Computed values

Ca2PbAlF9 [P-1]
functional: r²SCAN+rVV10
Ca-projected mean phonon frequency: 241 1/cm
Pb-projected mean phonon frequency: 74 1/cm
Al-projected mean phonon frequency: 463 1/cm
F-projected mean phonon frequency: 297 1/cm

orthorhombic Ge3 O4 [Pbam]
functional: r²SCAN
Ge-projected mean phonon frequency: 208 1/cm
O-projected mean phonon frequency: 445 1/cm

monoclinic Cs1 Ga3 S5 [P21/c]
functional: r²SCAN+rVV10
Cs-projected mean phonon frequency: 53 1/cm
Ga-projected mean phonon frequency: 184 1/cm
S-projected mean phonon frequency: 252 1/cm

tetragonal Cd1 I6 In4 [P4/mnc]
functional: r²SCAN+rVV10
Cd-projected mean phonon frequency: 81 1/cm
In-projected mean phonon frequency: 45 1/cm
I-projected mean phonon frequency: 67 1/cm